{"compound": "As1 Rh1 S1", "space_group": "Pca2_1", "system": "(100)-oriented surface, AsS-terminated, with 2 Rh beneath", "method": "r2SCAN", "surface energy σ [J m⁻²]": 1.25}
{"compound": "Fe2 Lu1 Si2", "space_group": "I4/mmm", "system": "(103)-oriented surface, Fe-terminated, with Si beneath", "method": "r2SCAN", "surface energy σ [J m⁻²]": 1.71}